According to r2SCAN meta-GGA, Hf6Os7Al16 (space group #225) has an ε″ (interband, 3 eV) of 8.8 and an ε″ (interband, 5 eV) of 7.5.

According to r2SCAN meta-GGA, Ba6Fe8S15 (space group #87) has a constant-volume specific heat capacity at 298 K of 0.382 J/(g K).

At the r²SCAN+rVV10 level, Cs2LaGdS4 (space group P-3m1) shows a modulus of the lanthanum nuclear quadrupole coupling e²Qq/h of 20.2 MHz, a position of the highest-frequency peak in the lanthanum NQR spectrum of 4.33 MHz, a Gd-site V_zz of 7.84 ×10²¹ V/m², a Gd quadrupolar asymmetry parameter η_Q of 0.00, a modulus of the gadolinium nuclear quadrupole coupling e²Qq/h of 241 MHz and a position of the highest-frequency peak in the gadolinium NQR spectrum of 120 MHz.

At the HSE06 hybrid DFT level, InSeS (space group #14) shows an E_f of -0.5 eV atom⁻¹.